Simulation summary

Calculations on N at the S position in silver cadmium indium sulfide (AgCd2InS4) (#121) with DD-RSH-CAM yield a trap level E_t − E_v (0/-) of 1.08 eV and a trap depth E_c − E_t (0/-) of 1.22 eV.

With DD-RSH-CAM, we obtain for Ba at the Mo position in 2H-MoS2 (remark: further charges may be stable) a trap level E_t − E_v (+/0) of 0.01 eV, a trap depth E_c − E_t (+/0) of 1.47 eV, a trap level E_t − E_v (0/-) of 0.30 eV, a trap depth E_c − E_t (0/-) of 1.18 eV, a trap level E_t − E_v (-/2-) of 1.27 eV and a trap depth E_c − E_t (-/2-) of 0.21 eV.

Calculations on O at the Sb position in indium gallium aluminum antimonide (InGaAlSb3) (#44) (at (0, 0.5, 0.59) on the 2b Wyckoff position) with r2SCAN+rVV10 with HSE06 band edges (remark: further charges may be stable) yield a trap level E_t − E_v (+/-) of 0.08 eV and a trap depth E_c − E_t (+/-) of 0.87 eV.

Calculations on O vacancy in Sr6SnO8 (Fm-3m) (site 24e at 0.21 0 0) with r2SCAN with HSE06 band edges (remark: further charges may be stable) yield a trap level E_t − E_v (2+/+) of 2.48 eV, a trap depth E_c − E_t (2+/+) of 1.49 eV, a trap level E_t − E_v (+/0) of 2.86 eV and a trap depth E_c − E_t (+/0) of 1.11 eV.

With HSE06, we obtain for B at the Si position in SiO2 (#20) (remark: further charges may be stable) a trap level E_t − E_v (+/0) of 0.00 eV, a trap depth E_c − E_t (+/0) of 7.49 eV, a trap level E_t − E_v (0/-) of 1.88 eV and a trap depth E_c − E_t (0/-) of 5.61 eV.

Calculations on N at the Se position in beta-GeSe2 (#14) (Wyckoff 4e, x = 0.43, y = 0.17, z = 0.4) with HSE06 (remark: further charges may be stable) yield a trap level E_t − E_v (+/-) of 0.83 eV and a trap depth E_c − E_t (+/-) of 1.68 eV.

Calculations on N at the O position in strontium copper oxide (SrCu2O4) (#88) with HSE06 yield a trap level E_t − E_v (2+/+) of 0.69 eV, a trap depth E_c − E_t (2+/+) of 1.62 eV, a trap level E_t − E_v (+/0) of 1.50 eV and a trap depth E_c − E_t (+/0) of 0.81 eV.

With HSE06, we obtain for Sb at the Sn position in ordered MgSn0.5Ge0.5P2 (#82) a trap level E_t − E_v (+/0) of 1.71 eV, a trap depth E_c − E_t (+/0) of 0.57 eV, a trap level E_t − E_v (0/-) of 1.95 eV and a trap depth E_c − E_t (0/-) of 0.33 eV.

Calculations on P at the S position in zinc sulfide (ZnS) (#156) (1a (0, 0, 0.09)) with HSE06 yield a trap level E_t − E_v (+/0) of 0.34 eV, a trap depth E_c − E_t (+/0) of 3.04 eV, a trap level E_t − E_v (0/-) of 0.93 eV and a trap depth E_c − E_t (0/-) of 2.46 eV. Measurements on ZnS (phase not stated) find a defect level above the valence band of 550 meV (for P, acceptor).

With HSE06, we obtain for a vacancy on the O sublattice in ordered Hf0.875Ti0.125O2 (#1) (1a (0.36, 0.12, 0.3)) (remark: further charges may be stable) a trap level E_t − E_v (2+/+) of 3.61 eV, a trap depth E_c − E_t (2+/+) of 1.13 eV, a trap level E_t − E_v (+/0) of 3.72 eV and a trap depth E_c − E_t (+/0) of 1.03 eV.

Calculations on Hf at the Zr position in melt-quenched amorphous ZrO (atomic ratio Zr:O = 33.3:66.7) (site-to-site average) with HSE06 (remark: this method failed its lab check; a learned potential made the glass; the carrier often lies away from the defect) yield a trap level E_t − E_v (+/0) of 0.90 eV, a trap depth E_c − E_t (+/0) of 4.31 eV, a trap level E_t − E_v (0/-) of 4.67 eV and a trap depth E_c − E_t (0/-) of 0.54 eV.

With r2SCAN with HSE06 band edges, we obtain for Ca on Ga's site in Ca3Ga2P4 (C2/c) a trap level E_t − E_v (0/-) of 0.01 eV and a trap depth E_c − E_t (0/-) of 1.67 eV.

Calculations on C at the Hf position in hafnium oxide (HfO2) (#29) with HSE06 (remark: further charges may be stable) yield a trap level E_t − E_v (2+/0) of 0.90 eV, a trap depth E_c − E_t (2+/0) of 5.18 eV, a trap level E_t − E_v (0/2-) of 4.24 eV and a trap depth E_c − E_t (0/2-) of 1.84 eV.

With r2SCAN with HSE06 band edges, we obtain for a native Se interstitial in ordered Cd0.25Zn0.75Se (#215) a trap level E_t − E_v (+/0) of 0.46 eV and a trap depth E_c − E_t (+/0) of 1.64 eV.

Calculations on Al at the Si position in high-pressure clinoenstatite (MgSiO3) with r2SCAN with HSE06 band edges yield a trap level E_t − E_v (0/-) of 1.58 eV and a trap depth E_c − E_t (0/-) of 5.06 eV.

Calculations on antisite S on the Hg sublattice in ordered Hg0.75Cd0.25S (#31) (at (0.25, 0.33, 0.5) on the 4b Wyckoff position) with r2SCAN+rVV10 with HSE06 band edges (remark: further charges may be stable) yield a trap level E_t − E_v (2+/+) of 0.30 eV, a trap depth E_c − E_t (2+/+) of 0.59 eV, a trap level E_t − E_v (+/0) of 0.56 eV and a trap depth E_c − E_t (+/0) of 0.33 eV.

Calculations on F on S's site in Zn2OS (I-42d) with DD-RSH-CAM yield a trap level E_t − E_v (+/0) of 3.31 eV and a trap depth E_c − E_t (+/0) of 0.03 eV.

Calculations on antisite Hf on the Ba sublattice in Ba2HfSe2S2 (#139) with HSE06 (remark: further charges may be stable) yield a trap level E_t − E_v (2+/+) of 1.38 eV, a trap depth E_c − E_t (2+/+) of 0.03 eV, a trap level E_t − E_v (+/0) of 1.41 eV and a trap depth E_c − E_t (+/0) of 0.00 eV.

Calculations on a native Se interstitial in mercury zinc selenide (HgZn2Se3) (#9) with r2SCAN+rVV10 with HSE06 band edges yield a trap level E_t − E_v (2+/+) of 0.03 eV, a trap depth E_c − E_t (2+/+) of 1.41 eV, a trap level E_t − E_v (+/0) of 0.38 eV and a trap depth E_c − E_t (+/0) of 1.06 eV.

With HSE06, we obtain for Al on Zr's site in BaZr4(PO4)6 (R-3) (site 6c at 0 0 0.15) (remark: further charges may be stable) a trap level E_t − E_v (0/-) of 0.88 eV and a trap depth E_c − E_t (0/-) of 5.55 eV.

With r2SCAN+rVV10 with HSE06 band edges, we obtain for Ni at the In position in ordered In0.875Al0.125As (#216) (4a (0, 0, 0)) a trap level E_t − E_v (0/-) of 0.38 eV and a trap depth E_c − E_t (0/-) of 0.31 eV.

Calculations on Si on La's site next to interstitial H in hexagonal La2O3 (P-3m1) with HSE06 yield a trap level E_t − E_v (2+/0) of 3.55 eV, a trap depth E_c − E_t (2+/0) of 1.76 eV, a trap level E_t − E_v (0/2-) of 4.73 eV and a trap depth E_c − E_t (0/2-) of 0.58 eV.

With HSE06, we obtain for Mo on Nb's site in Ba4Nb2O9 (P63/m) a trap level E_t − E_v (+/0) of 3.39 eV, a trap depth E_c − E_t (+/0) of 1.77 eV and a trap level E_t − E_v (0/-) of 4.17 eV.

Calculations on a vacancy on the B sublattice in MgSn(BO3)2 (#148) with HSE06 yield a trap level E_t − E_v (2+/+) of 1.03 eV, a trap depth E_c − E_t (2+/+) of 4.81 eV, a trap level E_t − E_v (+/0) of 2.97 eV, a trap depth E_c − E_t (+/0) of 2.88 eV, a trap level E_t − E_v (0/-) of 3.14 eV and a trap depth E_c − E_t (0/-) of 2.70 eV.

With r2SCAN with HSE06 band edges, we obtain for antisite Zn on the S sublattice in ordered Mg0.75Zn0.25S (#215) (remark: further charges may be stable) a trap level E_t − E_v (2+/+) of 2.39 eV, a trap depth E_c − E_t (2+/+) of 1.71 eV, a trap level E_t − E_v (+/0) of 2.75 eV, a trap depth E_c − E_t (+/0) of 1.35 eV, a trap level E_t − E_v (0/-) of 3.77 eV and a trap depth E_c − E_t (0/-) of 0.33 eV.

With DD-RSH-CAM, we obtain for O vacancy in BiNbO4 (P-1) (site 2i at 0.46 0.17 0.86) a trap level E_t − E_v (2+/0) of 3.25 eV and a trap depth E_c − E_t (2+/0) of 1.20 eV.

With r2SCAN with HSE06 band edges, we obtain for interstitial H in strontium scandium aluminum oxide (Sr6Sc2Al4O15) (#5) a trap level E_t − E_v (+/-) of 3.54 eV and a trap depth E_c − E_t (+/-) of 2.23 eV.

With DD-RSH-CAM, we obtain for Li at the Cd position in CdGaSbS (#160) a trap level E_t − E_v (0/-) of 0.03 eV and a trap depth E_c − E_t (0/-) of 0.99 eV.

Calculations on Co at the Al position in silver cadmium aluminum oxide (AgCd2AlO4) (#121) with HSE06 yield a trap level E_t − E_v (+/0) of 0.44 eV and a trap depth E_c − E_t (+/0) of 0.92 eV.

With r2SCAN with HSE06 band edges, we obtain for Pm at the Li position in LiGeBO4 (#82) (remark: further charges may be stable; 4f levels left out) a trap level E_t − E_v (2+/0) of 4.42 eV and a trap depth E_c − E_t (2+/0) of 2.36 eV.

With r2SCAN with HSE06 band edges, we obtain for a native Ti interstitial in ordered Hf0.5Ti0.5O2 (#13) (remark: further charges may be stable) a trap level E_t − E_v (+/0) of 3.87 eV and a trap depth E_c − E_t (+/0) of 0.96 eV.

With r²SCAN, we obtain for F at the O position neighboring a vacancy on the In sublattice in cubic In2O3 (remark: the host may rearrange around F_O–v_In(+1)) a trap level E_t − E_v (+/2-) of 1.02 eV.